Computed values

PET-OMat-S+D3(BJ) (machine-learned potential) predicts that ITe$_{2}$ [C2/m] has a volume of the unit cell (Z = 4) of 456.4 Å³. r2SCAN+rVV10 gives F$_{4}$RbSc [Pmmn] a unit cell volume of 386.9 Å³ and a number of atoms in the cell of 24. LDA predicts that Al$_{4}$CS$_{4}$ [Cmc2$_{1}$] has a unit cell volume (Z = 4) of 691.7 Å³. MACE-MPA-0 (machine-learned potential) predicts that Co$_{5}$NiTe$_{8}$ [F-43m] has a unit cell volume (56 atoms) of 1185 Å³. revPBE+D3 predicts that Ir$_{2}$S$_{3}$ [Pbcn] has a unit cell volume (20 atoms) of 306.8 Å³. r²SCAN predicts that AlLaNbO$_{6}$Pb [F-43m] has a volume of the conventional unit cell of 483.5 Å³ and a number of formula units Z of 4. HSE predicts that CsRhS2 [R3m] has a unit-cell volume (hexagonal axes, 12 atoms) of 267.1 Å³. MACE-MPA-0 (machine-learned potential) predicts that BaIrO3 [P63mc] has a unit cell volume of 151.9 Å³ and a number of formula units Z of 2.